Simulation summary

## La5CS4 (I4/m)
r2SCAN results
D(E_F): 0.42 per eV per atom

## BiLa₄SSe₂ (Imma, orthorhombic)
r2SCAN+rVV10 results
D(E_F): 0.51 per eV per atom

## Ag₄Ca₂Mg₃ (Cmce, orthorhombic)
r2SCAN results
D(E_F): 0.47 per eV per atom

## AuCu₂Ga₂ (C2/m, monoclinic)
r2SCAN results
D(E_F): 0.29 per eV per atom

## Au₂CLa₆O (P2₁/c, monoclinic)
r2SCAN results
D(E_F): 0.60 per eV per atom

## ZrNb2Ru5B2 (Cmmm)
r2SCAN results
D(E_F): 0.24 per eV per atom

## ZrW6Mo5 (Immm)
r2SCAN results
D(E_F): 0.43 per eV per atom

## BGa₂Ir₃ (Pmm2, orthorhombic)
r2SCAN results
D(E_F): 0.24 per eV per atom

## Mo₅PdTa₆ (Immm, orthorhombic)
r2SCAN results
D(E_F): 0.44 per eV per atom

## Ni₄Pt₅ (I4/mmm, tetragonal)
r2SCAN results
D(E_F): 0.67 per eV per atom

## C₂SnTeTi₄ (P6̄m2, hexagonal)
r2SCAN results
D(E_F): 0.47 per eV per atom

## CN₃Sc₈ (R3̄m, rhombohedral)
r2SCAN results
D(E_F): 0.59 per eV per atom

## AlAuCaIn (Amm2, orthorhombic)
r2SCAN results
D(E_F): 0.28 per eV per atom

## Ag₃AlZn₁₂ (P4/mmm, tetragonal)
r2SCAN results
D(E_F): 0.30 per eV per atom

## ordered LaRh₂Ge₁.₅Si₀.₅ (P4̄m2, tetragonal)
r2SCAN results
D(E_F): 0.61 per eV per atom

## HfZrTi2N4 (P2/m)
r2SCAN results
D(E_F): 0.39 per eV per atom